DFT results

AuAlSe2 (Ibam, no. 72) by r2SCAN+rVV10 => one-dimensional rms displacement of Au atoms at 0 K 0.042 Å, one-dimensional rms displacement of Al atoms at 0 K 0.054 Å, one-dimensional rms displacement of Se atoms at 0 K 0.045 Å
BaBiAlO4 (P21/m) by DFT-r2SCAN => one-dimensional rms displacement of Ba atoms at 0 K 0.040 Å, one-dimensional rms displacement of Bi atoms at 0 K 0.035 Å, one-dimensional rms displacement of Al atoms at 0 K 0.047 Å, one-dimensional rms displacement of O atoms at 0 K 0.065 Å
CsAsF6 (R-3) by DFT-r2SCAN => one-dimensional rms displacement of Cs atoms at 0 K 0.052 Å, one-dimensional rms displacement of As atoms at 0 K 0.047 Å, one-dimensional rms displacement of F atoms at 0 K 0.078 Å
LaVO3 (lanthanum vanadite) (P2_1/c, no. 14) by r2SCAN+U => one-dimensional rms displacement of La atoms at 0 K 0.034 Å, one-dimensional rms displacement of V atoms at 0 K 0.036 Å, one-dimensional rms displacement of O atoms at 0 K 0.058 Å
Fe3(BO3)F3 (P6_3/m, no. 176) by r2SCAN+U => one-dimensional rms displacement of Fe atoms at 0 K 0.043 Å, one-dimensional rms displacement of B atoms at 0 K 0.052 Å, one-dimensional rms displacement of O atoms at 0 K 0.056 Å, one-dimensional rms displacement of F atoms at 0 K 0.063 Å
Ba2Ca2As2O (I4/mmm, no. 139) by r2SCAN+rVV10 => one-dimensional rms displacement of Ba atoms at 0 K 0.040 Å, one-dimensional rms displacement of Ca atoms at 0 K 0.051 Å, one-dimensional rms displacement of As atoms at 0 K 0.044 Å, one-dimensional rms displacement of O atoms at 0 K 0.061 Å
Ba2Fe2OSe2F2 (I4/mmm, no. 139) by DFT-r2SCAN => one-dimensional rms displacement of Ba atoms at 0 K 0.037 Å, one-dimensional rms displacement of Fe atoms at 0 K 0.050 Å, one-dimensional rms displacement of O atoms at 0 K 0.064 Å, one-dimensional rms displacement of Se atoms at 0 K 0.042 Å, one-dimensional rms displacement of F atoms at 0 K 0.064 Å
tetragonal triiron boride (I-4, no. 82) by DFT-r2SCAN => one-dimensional rms displacement of Fe atoms at 0 K 0.039 Å, one-dimensional rms displacement of B atoms at 0 K 0.061 Å
Rb2RhF6 (P-3m1, no. 164) by DFT-r2SCAN => one-dimensional rms displacement of Rb atoms at 0 K 0.052 Å, one-dimensional rms displacement of Rh atoms at 0 K 0.039 Å, one-dimensional rms displacement of F atoms at 0 K 0.071 Å
BiCrGeO6 (P4_2nm, no. 102) by r2SCAN+U => one-dimensional rms displacement of Bi atoms at 0 K 0.026 Å, one-dimensional rms displacement of Cr atoms at 0 K 0.035 Å, one-dimensional rms displacement of Ge atoms at 0 K 0.033 Å, one-dimensional rms displacement of O atoms at 0 K 0.053 Å
WCl6 (tungsten hexachloride) (P-3m1, no. 164) by r2SCAN+rVV10 => one-dimensional rms displacement of W atoms at 0 K 0.038 Å, one-dimensional rms displacement of Cl atoms at 0 K 0.064 Å
LaSiO3F (P-62c) by DFT-r2SCAN => one-dimensional rms displacement of La atoms at 0 K 0.034 Å, one-dimensional rms displacement of Si atoms at 0 K 0.041 Å, one-dimensional rms displacement of O atoms at 0 K 0.059 Å, one-dimensional rms displacement of F atoms at 0 K 0.062 Å
Cd2GeAs4 (Pnma) by DFT-r2SCAN => one-dimensional rms displacement of Cd atoms at 0 K 0.047 Å, one-dimensional rms displacement of Ge atoms at 0 K 0.042 Å, one-dimensional rms displacement of As atoms at 0 K 0.043 Å
D019 Ti3In (P6_3/mmc, no. 194) by DFT-r2SCAN => one-dimensional rms displacement of Ti atoms at 0 K 0.044 Å, one-dimensional rms displacement of In atoms at 0 K 0.035 Å
β-Al2TiO5 (Cmcm) by DFT-r2SCAN => one-dimensional rms displacement of Al atoms at 0 K 0.043 Å, one-dimensional rms displacement of Ti atoms at 0 K 0.036 Å, one-dimensional rms displacement of O atoms at 0 K 0.052 Å
RbNdP4O12 (rubidium neodymium tetraphosphate) (C2/c, no. 15) by DFT-r2SCAN => one-dimensional rms displacement of Rb atoms at 0 K 0.058 Å, one-dimensional rms displacement of Nd atoms at 0 K 0.033 Å, one-dimensional rms displacement of P atoms at 0 K 0.042 Å, one-dimensional rms displacement of O atoms at 0 K 0.061 Å
r-TiAl2 by DFT-r2SCAN => one-dimensional rms displacement of Ti atoms at 0 K 0.041 Å, one-dimensional rms displacement of Al atoms at 0 K 0.049 Å
Ca3Ga3NbSi2O14 (CNGS) (P321, no. 150) by DFT-r2SCAN => one-dimensional rms displacement of Ca atoms at 0 K 0.056 Å, one-dimensional rms displacement of Ga atoms at 0 K 0.039 Å, one-dimensional rms displacement of Nb atoms at 0 K 0.034 Å, one-dimensional rms displacement of Si atoms at 0 K 0.043 Å, one-dimensional rms displacement of O atoms at 0 K 0.060 Å
Nb2MoO6 (P2/c, no. 13) by r2SCAN+U => one-dimensional rms displacement of Nb atoms at 0 K 0.034 Å, one-dimensional rms displacement of Mo atoms at 0 K 0.031 Å, one-dimensional rms displacement of O atoms at 0 K 0.054 Å
Ti2C (dititanium carbide) (Fd-3m, no. 227) by DFT-r2SCAN => one-dimensional rms displacement of Ti atoms at 0 K 0.039 Å, one-dimensional rms displacement of C atoms at 0 K 0.052 Å
CoU2O6 (P321, no. 150) by r2SCAN+U => one-dimensional rms displacement of Co atoms at 0 K 0.042 Å, one-dimensional rms displacement of U atoms at 0 K 0.026 Å, one-dimensional rms displacement of O atoms at 0 K 0.059 Å
DyBi2O4Cl (P4/mmm, no. 123) by DFT-r2SCAN => one-dimensional rms displacement of Dy atoms at 0 K 0.031 Å, one-dimensional rms displacement of Bi atoms at 0 K 0.030 Å, one-dimensional rms displacement of O atoms at 0 K 0.055 Å, one-dimensional rms displacement of Cl atoms at 0 K 0.065 Å
BaPdTeO6 (P312, no. 149) by DFT-r2SCAN => one-dimensional rms displacement of Ba atoms at 0 K 0.038 Å, one-dimensional rms displacement of Pd atoms at 0 K 0.031 Å, one-dimensional rms displacement of Te atoms at 0 K 0.030 Å, one-dimensional rms displacement of O atoms at 0 K 0.057 Å
LiNbO3-type magnesium titanate by DFT-r2SCAN => one-dimensional rms displacement of Mg atoms at 0 K 0.049 Å, one-dimensional rms displacement of Ti atoms at 0 K 0.037 Å, one-dimensional rms displacement of O atoms at 0 K 0.053 Å
VBSe3 (R-3, no. 148) by r2SCAN+rVV10 => one-dimensional rms displacement of V atoms at 0 K 0.046 Å, one-dimensional rms displacement of B atoms at 0 K 0.059 Å, one-dimensional rms displacement of Se atoms at 0 K 0.041 Å
PdGeS3 (C2/m, no. 12) by r2SCAN+rVV10 => one-dimensional rms displacement of Pd atoms at 0 K 0.040 Å, one-dimensional rms displacement of Ge atoms at 0 K 0.043 Å, one-dimensional rms displacement of S atoms at 0 K 0.053 Å
stannite copper cadmium germanium sulfide by DFT-r2SCAN => one-dimensional rms displacement of Cu atoms at 0 K 0.054 Å, one-dimensional rms displacement of Cd atoms at 0 K 0.046 Å, one-dimensional rms displacement of Ge atoms at 0 K 0.040 Å, one-dimensional rms displacement of S atoms at 0 K 0.050 Å
Cu2GaAlS4 (I-4, no. 82) by DFT-r2SCAN => one-dimensional rms displacement of Cu atoms at 0 K 0.052 Å, one-dimensional rms displacement of Ga atoms at 0 K 0.043 Å, one-dimensional rms displacement of Al atoms at 0 K 0.051 Å, one-dimensional rms displacement of S atoms at 0 K 0.049 Å
HfS3 (hafnium trisulfide) (P2_1/m, no. 11) by r2SCAN+rVV10 => one-dimensional rms displacement of Hf atoms at 0 K 0.031 Å, one-dimensional rms displacement of S atoms at 0 K 0.051 Å
LaCeN2 (R-3m, no. 166) by DFT-r2SCAN => one-dimensional rms displacement of La atoms at 0 K 0.033 Å, one-dimensional rms displacement of Ce atoms at 0 K 0.032 Å, one-dimensional rms displacement of N atoms at 0 K 0.067 Å
Li2(BF4)F (I4_1/amd, no. 141) by DFT-r2SCAN => one-dimensional rms displacement of Li atoms at 0 K 0.090 Å, one-dimensional rms displacement of B atoms at 0 K 0.056 Å, one-dimensional rms displacement of F atoms at 0 K 0.070 Å
LiBaMnO3 (Cmcm, no. 63) by r2SCAN+U => one-dimensional rms displacement of Li atoms at 0 K 0.084 Å, one-dimensional rms displacement of Ba atoms at 0 K 0.039 Å, one-dimensional rms displacement of Mn atoms at 0 K 0.038 Å, one-dimensional rms displacement of O atoms at 0 K 0.063 Å